Crystal	Space group	Functional	Result
rhombohedral Ba$_2$Cu$_3$Mg$_4$Ni$_6$	R$\bar{3}$m, no. 166	DFT-r2SCAN	volume of the conventional unit cell (hexagonal axes) 817.2 Å³; number of atoms in the cell 45
Ac3MnSi5	Fdd2	DFT-r2SCAN	conventional cell volume 1731 Å³; number of atoms in the cell 72
orthorhombic P$_4$Rh$_4$Sc$_3$	Immm, no. 71	DFT-r2SCAN	cell volume V (22 atoms) 328.7 Å³
ZnWO4	P2/c	DFT (LDA)	unit cell volume (Z = 2) 127.5 Å³
hexagonal Co$_3$Ge$_2$Mn$_3$S	P$\bar{6}$2m, no. 189	DFT-PBE	unit cell volume 110.9 Å³; number of formula units Z 1
orthorhombic GePt	-	DFT-PBEsol	unit cell volume 129.3 Å³; number of atoms in the cell 8
orthorhombic Ca$_2$O$_4$Zr	Pbam, no. 55	DFT-r2SCAN	unit-cell volume (Z = 2) 185.2 Å³
rhombohedral CdHgTe$_5$Zn$_3$	R3m, no. 160	PET-OMat-S (machine-learned potential)	unit cell volume (hexagonal axes) 969.2 Å³; number of atoms in the cell 30